Calculated properties

formula; space group; method; energy by which the lowest direct gap exceeds the band gap with the DD-r2SCANH functional [eV]
Ca₂CdP₂; Cmc2₁; DD-r²SCANH with spin-orbit coupling; 0.05